When the (001) face of GdY15O24 in #5 (outermost layer YO3, subsurface GdY, from the bulk band edges) is calculated with HSE06, the surface ionization potential is 5.72 eV. We ran r2SCAN on Ru4Al3Si in #166 and found that its resistivity–mean free path product along the worst axis is 8.28 ×10⁻¹⁶ Ω m². We ran r²SCAN+rVV10 on Hf4SnTe5 in #12 and found that its imaginary part of the interband dielectric function at 3 eV is 9.3 and its imaginary part of the interband dielectric function at 5 eV is 9.1. When HfVMn4 in #160 is calculated with r2SCAN, the mean interband ε″ (800–2500 nm) is 30. We ran r²SCAN+rVV10 on LiSrBi in #62 and found that its average Bader charge of Li is 0.86 e, its average Bader charge of Sr is 1.36 e and its average Bader charge of Bi is -2.22 e. When Hf2ZrCoCu2Al3 in #38 is calculated with r2SCAN, the volume-normalised absorption cross-section of a small spherical particle in water over 400–700 nm is 14 μm²/μm³ and the volume-normalised absorption cross-section of a small spherical particle in water over 700–1350 nm is 5.2 μm²/μm³. When La2Sc2Si2O in #139 is calculated with r2SCAN, the NN Sc–O separation is 2.16 Å, the NN La–O separation is 2.82 Å and the NN Sc–Si separation is 2.91 Å. When CsTl3Br4 in Cmmm is calculated with r²SCAN+rVV10, the energy separation between the two highest valence bands is 0.33 eV. We ran r²SCAN+rVV10 on IrO2 (100) [P42/mnm] on Gd2O3 (110) [Ia-3] (remark: this method failed a lab check: work of separation) and found that its work of separation is 1.82 J m-2. We ran HSE06 on ordered In0.25Al0.75As0.5Sb0.5 in #160 and found that its calculated energy band gap is 1.11 eV. When Fe_i diffusion in α-quartz silicon(IV) oxide (q=+2, unpaired electrons: 4) is calculated with HSE06, the migration energy (E_m) parallel to [0 0 1] is 0.09 eV. When Cu2CdGeSe3S in #8 is calculated with r2SCAN, the hole effective mass perpendicular to the bc plane is 0.44 m₀, the hole effective mass along b is 1.1 m₀ and the hole eff. mass (c direction) is 1.3 m₀. We ran PBE0 on F replacing O paired with P replacing Si in Si2N2O (disilicon dinitride oxide) in #36 and found that its E_bind for F_O[+] + P_Si[+] -> (F_O–P_Si)[2+] (isolated defects minus complex) is -1.30 eV, its E_bind for F_O[-] + P_Si[+] -> (F_O–P_Si)[0] (isolated defects minus complex) is 2.18 eV and its E_bind for F_O[-] + P_Si[-] -> (F_O–P_Si)[2-] (isolated defects minus complex) is 1.01 eV. When LaOsSi3 in I4mm (-3% biaxial strain in the (001) plane, other dimensions held) is calculated with r2SCAN, the lowest zone-center optical phonon frequency (negative if imaginary) is 131.8 cm^-1. We ran r²SCAN+rVV10 on Ge2Sc2S2Te3 in #160 and found that its lowest zone-center optical phonon frequency (negative if imaginary) is 41.17 cm^-1. We ran MACE-MPA-0 (machine-learned potential) on Ag2CuAu9 in #12 and found that its volume is 17.6 A^3/atom.